Fe3GaZn2 (#191) by PBEsol+DMFT (remark: not the ground state) -> electronic heat capacity coefficient γ 115.92 mJ/(mol K²)
Ti3WAl2 (P4/mmm) by PBEsol+DMFT -> electronic heat capacity coefficient γ 10.170 mJ/(mol K²)